* orthorhombic CsAgSe4 in P2_12_12_1: r2SCAN+rVV10 hole effective mass along a 1.4 m_e, hole effective mass along the c axis 2.4 m_e, hole mass along the b-axis 8.9 m_e
* triclinic C12H17N3O2 in P-1: r2SCAN+rVV10 hole mass m_h at 5 degrees from [1−1−1] 7.7 m_e, hole mass m_h at 14 degrees from [111] 18 m_e
* monoclinic C10H15NO in P2_1: r2SCAN+rVV10 hole mass along the b-axis 8.1 m_e, hole mass m_h at 26 degrees from [10−1] 11 m_e, hole mass m_h at 5 degrees from [101] 30 m_e
* Sm2O2(CN2) in P-3m1: r²SCAN ab-plane hole mass 3.2 m_e, hole effective mass along the c axis 2.7 m_e
* monoclinic NaCoNbSe3 in P2_1/m: r²SCAN hole mass along the b-axis 0.87 m_e, hole mass m_h at 3 degrees from [101] 13 m_e, hole mass m_h at 15 degrees from [10−1] 42 m_e
* orthorhombic Pr2USe5 in Pnma: r2SCAN+rVV10 hole mass along the b-axis 0.74 m_e, hole effective mass along the c axis 4.5 m_e
* triclinic NiTiO3 in P1: r2SCAN+U hole effective mass m_h* at 5° from the (100) normal 4.4 m_e, hole mass m_h at 12 degrees from [01−1] 18 m_e, hole mass m_h at 12 degrees from [011] 20 m_e
* monoclinic Ba2NpMoO6 in C2/m: r2SCAN+U effective mass of holes normal to the (100) plane 2.1 m_e, hole mass along the b-axis 4.6 m_e
* monoclinic Ba2MgIn2P4 in C2/m: r2SCAN+rVV10 hole mass 3° off the c-axis 0.24 m_e, hole mass along the b-axis 4.4 m_e, hole effective mass m_h* at 3° from the (100) normal 5.8 m_e
* monoclinic CoFeBrCl4 in C2/m: r2SCAN+U+rVV10 hole mass along the b-axis 19 m_e
* monoclinic Sr2CuReO6 in C2/m: r²SCAN hole effective mass m_h* at 2° from the (100) normal 0.64 m_e, hole mass 2° off the c-axis 1.7 m_e, hole mass along the b-axis 1.8 m_e
* Rb2K5O2I3 in I4/mmm: r2SCAN+rVV10 ab-plane hole mass 1.5 m_e
* tetragonal AgCuHgSiSe4 in I-4: r²SCAN ab-plane hole mass 0.87 m_e, hole effective mass along the c axis 0.72 m_e